Calculated properties

Q: What does GW (G0W0@PBEsol) give for rock-salt vanadium(III) nitride [Fm-3m] (at p = 16 GPa)?
A: The density of electronic states g(E) within roughly 0.2 eV on either side of the Fermi level is 0.791 states/eV per atom and the Fermi-surface average of v_F is 4.618 10⁵ m/s.

Q: What does MACE-MPA-0 (machine-learned potential) give for ordered Al0.5In0.5P0.25As0.25Sb0.5 [Cm] (uniaxial strain ∥ [100]: -1%)?
A: The lowest ω_opt(Γ) (< 0 if imaginary) is 41.14 cm^-1.

Q: What does HSE06 hybrid DFT give for HfZr2N3 [P-6m2]?
A: The calculated band gap is 0.00 eV.

Task: estimate the r2SCAN+rVV10 result for La6IrS5 [C2/m].
Answer: imaginary part of the dielectric constant due to interband transitions at 0.5 eV 49, imaginary part of the dielectric constant due to interband transitions at 0.75 eV 36, imaginary part of the dielectric constant due to interband transitions at 1 eV 27, imaginary part of the dielectric constant due to interband transitions at 1.25 eV 15, imaginary part of the dielectric constant due to interband transitions at 1.5 eV 9.4 and imaginary part of the dielectric constant due to interband transitions at 2 eV 3.1

Task: estimate the r2SCAN meta-GGA result for BaCa4Zn [P4/mmm].
Answer: plasma frequency ω_p 2.94 eV, r.m.s. Fermi speed 4.32 ×10⁵ m/s, bulk resistivity × electron mean free path 28.4 ×10⁻¹⁶ Ω m², plasma frequency along the direction where it is lowest 1.79 eV, maximum Drude plasma frequency 3.37 eV and resistivity–mean free path product along the best axis 22.2 ×10⁻¹⁶ Ω m²

Task: estimate the r2SCAN + spin-orbit coupling result for hole transport in zinc orthosilicate-II (remark: The holes are so heavy that they may hop rather than move in bands, which the calculation assumes).
Answer: peak relaxation-time-normalized power factor at 300 K 23 ×10¹⁰ W/(m K² s), peak relaxation-time-normalized power factor at 600 K 27 ×10¹⁰ W/(m K² s) and peak relaxation-time-normalized power factor at 900 K 27 ×10¹⁰ W/(m K² s)

Q: What does MACE-MPA-0 (machine-learned potential) give for the (100) surface of Nb7Mo [I4/mmm] (9.2 Å film)?
A: The γ_surf is 2.14 J m⁻².

Task: estimate the TASK result for HgGaAlTe3Se [P1].
Answer: hole effective mass (harmonic mean over directions) 0.331 m0